Calculated properties

compound; symmetry; system; functional; remark; result
La8PtZn2; C2/m; -; r²SCAN; -; "energy above the hull (EAH) 40 meV per atom; atomization energy per atom 3.99 eV per atom; density of states at the Fermi level 0.96 per eV per atom; bare Sommerfeld coefficient 24.8 mJ/(mol K²); calculated density 7.05 g/cm³; formation energy with SOC -0.342 eV per atom"
Lu3OTi; P4/mmm; with the lattice vectors of Gd3TiO; PBEsol+DMFT; -; Sommerfeld coefficient γ 27.025 mJ/(mol K²)
Ni13Ga9 with 1/13 of the Ni sublattice occupied by Ag; -; -; r²SCAN; -; "volume change on formation from the elements -14.2 %; ΔHf -0.325 eV/atom; energy above the convex hull of competing phases 0.038 eV/atom"
Au2Ca4N; I4/mmm; -; r²SCAN; -; "energy above the hull (EAH) 45 meV per atom; atomization energy per atom 3.68 eV per atom; density of states at the Fermi level 0.32 per eV per atom; bare Sommerfeld coefficient 5.25 mJ/(mol K²); calculated density 5.58 g/cm³; formation energy with SOC -0.829 eV per atom"
GeSc6Se3Si2; C2/m; -; r²SCAN; -; "energy above the hull (EAH) 51 meV per atom; atomization energy per atom 5.10 eV per atom; density of states at the Fermi level 0.16 per eV per atom; bare Sommerfeld coefficient 4.6 mJ/(mol K²); calculated density 4.24 g/cm³"
La4Ni3Sn; Pmm2; -; r²SCAN; -; "energy above the hull (EAH) 80 meV per atom; atomization energy per atom 4.50 eV per atom; density of states at the Fermi level 0.81 per eV per atom; bare Sommerfeld coefficient 15.28 mJ/(mol K²); calculated density 7.03 g/cm³; formation energy with SOC -0.389 eV per atom"
Nb7Ni6; R-3m; -; r²SCAN; -; "heat capacity Cv at 50 K 68 J/(mol K); heat capacity Cv at 100 K 191 J/(mol K); heat capacity Cv at 200 K 280 J/(mol K); heat capacity Cv at 298 K 303 J/(mol K); heat capacity Cv at 600 K 318 J/(mol K); heat capacity Cv at 1000 K 322 J/(mol K)"
Au3PtSr6; P2_1/c; -; r²SCAN; -; "energy above the hull (EAH) 36 meV per atom; atomization energy per atom 3.36 eV per atom; density of states at the Fermi level 0.52 per eV per atom; bare Sommerfeld coefficient 12.2 mJ/(mol K²); calculated density 6.24 g/cm³; formation energy with SOC -0.672 eV per atom"
Al3CoRu2Ti3; P-62m; -; PBEsol+DMFT; -; Sommerfeld coefficient γ 15.300 mJ/(mol K²)
Bi3La3Y2; P6_3/mcm; -; r²SCAN+rVV10; -; "energy above the hull (EAH) 36 meV per atom; atomization energy per atom 4.57 eV per atom; density of states at the Fermi level 0.71 per eV per atom; bare Sommerfeld coefficient 13.36 mJ/(mol K²); calculated density 7.90 g/cm³; formation energy with SOC -0.918 eV per atom"
MnPd4Zn; C2/m; -; r²SCAN; -; "energy above the hull (EAH) 29 meV per atom; atomization energy per atom 3.95 eV per atom; density of states at the Fermi level 0.32 per eV per atom; bare Sommerfeld coefficient 4.50 mJ/(mol K²); calculated density 10.38 g/cm³"
amorphous Fe67B28Hf5; -; -; r²SCAN; a learned potential made the glass; "phonon contribution to the entropy at 300 K 2.81 k_B per atom; zero point energy EZP 53.8 meV per atom"
Cu2F9HgRb3; P-3m1; -; r²SCAN; -; "energy above the hull (EAH) 25 meV per atom; atomization energy per atom 3.51 eV per atom; density of states at the Fermi level 0.12 per eV per atom; bare Sommerfeld coefficient 4.3 mJ/(mol K²); calculated density 5.58 g/cm³; formation energy with SOC -2.283 eV per atom"
MgMnSc2; P4/mmm; -; PBEsol+DMFT; -; Sommerfeld coefficient γ 17.944 mJ/(mol K²)
ZrTiMoPd; F-43m; -; r²SCAN; -; "energy above the hull (EAH) 81 meV per atom; atomization energy per atom 5.36 eV per atom; density of states at the Fermi level 0.44 per eV per atom; bare Sommerfeld coefficient 4.12 mJ/(mol K²); calculated density 8.40 g/cm³"
Co2Ni4Rh3; P-1; -; r²SCAN; -; "energy above the hull (EAH) 21 meV per atom; atomization energy per atom 4.92 eV per atom; density of states at the Fermi level 0.90 per eV per atom; bare Sommerfeld coefficient 19.08 mJ/(mol K²); calculated density 10.26 g/cm³"